Calculated properties

[r2SCAN+rVV10] glassy Ti₀.₇₁Nb₀.₀₉Te₀.₂Ox (remark: a learned potential made the glass): S_vib at room temperature = 2.25 k_B per atom, zero-point energy per atom = 72.1 meV atom⁻¹
[r2SCAN] tetragonal Ba₂Pd₃AgGa₄ in P-4m2: formation energy relative to the convex hull = 53 meV atom⁻¹, cohesive energy Ec = 3.65 eV/atom, Fermi-level density of states = 0.54 per eV per atom, bare electronic specific heat coefficient γ = 12.7 mJ/(mol K²), D_calc = 7.49 g/cm3
[r2SCAN+rVV10] amorphous In71Ge29 oxide (remark: a learned potential made the glass): S_vib at room temperature = 2.55 k_B per atom, zero-point energy per atom = 66.2 meV atom⁻¹
[PBEsol+DMFT] LiRuSb2O6 in R3, on the lattice of LiRuBi2O6: electronic specific heat coefficient Cel/T = 11.61 mJ/(mol K²)
[r2SCAN] tetragonal Sc₂MnGe₂ in P4/mbm: formation energy relative to the convex hull = 25 meV atom⁻¹, cohesive energy Ec = 4.55 eV/atom, Fermi-level density of states = 0.41 per eV per atom, bare electronic specific heat coefficient γ = 4.85 mJ/(mol K²), D_calc = 5.30 g/cm3
[harmonic phonons (r2SCAN+U, with PBEsol+U's Born charges)] cubic NaGdCu₆O₈ in Pm-3, element: Cu: r2SCAN+U top-to-bottom frequency ratio of the first phonon gap (1 if gapless) = 1, phonon zero-point energy EZP from r2SCAN with a Hubbard U correction = 58.9 meV atom⁻¹, r2SCAN+U vibrational entropy S_vib at 298 K = 326 J/(mol K), CV at 298 K (harmonic, r²SCAN+U) = 323 J/(mol K), average vibrational frequency of Cu atoms (r2SCAN+U) = 215 1/cm, r2SCAN+U mean force constant of Cu = 212 N/m
[PBEsol+DMFT] tetragonal VMn₂Ge in P4/mmm, -2.4% equibiaxial strain in (100): electronic specific heat coefficient Cel/T = 15.152 mJ/(mol K²)
[r2SCAN] tetragonal Ta₄AlGe in P4/mcc: formation energy relative to the convex hull = 69 meV atom⁻¹, cohesive energy Ec = 6.84 eV/atom, Fermi-level density of states = 0.51 per eV per atom, bare electronic specific heat coefficient γ = 7.26 mJ/(mol K²), D_calc = 13.49 g/cm3, energy of formation including the spin-orbit interaction = -0.303 eV/atom